Simulation summary

DFT (r2SCAN) predicts that the copper vanadium oxide CuVO3 (No. 161) has a unit-cell volume (hexagonal axes) of 297.0 Å³, a number of atoms in the cell of 30 and a volume per atom of 9.900 Å³.
DFT (PBE) gives berlinite AlPO4 (No. 152) a unit-cell volume of 247.7 Å³ and a number of atoms in the cell of 18.
DFT (r2SCAN) gives the tantalum selenide Ta3Se4 (No. 12) a unit-cell volume (Z = 2) of 278.3 Å³.
DFT (r2SCAN) predicts that Ca2Cu3ZnAs4 (P-4m2) has a unit-cell volume (Z = 1) of 181.4 Å³ and a volume per atom of 18.14 Å³.
DFT (PBEsol) predicts that the cerium ruthenium aluminum carbide Ce2Ru2Al2C (No. 12) has a unit-cell volume of 255.2 Å³ and a number of formula units Z of 2.
PBE+D3(BJ) predicts that MoW3S2Se6 (Pm) has a unit-cell volume of 229.6 Å³ and a number of atoms in the cell of 12.
PET-OMat-S (machine-learned potential) gives Sr3HfTi2Pt6 (Cmmm) a unit-cell volume of 498.2 Å³, a number of formula units Z of 2 and a volume per atom of 20.76 Å³.
DFT (PBEsol) gives La3CuGeS7 (No. 173) a unit-cell volume of 527.0 Å³ and a number of atoms in the cell of 24.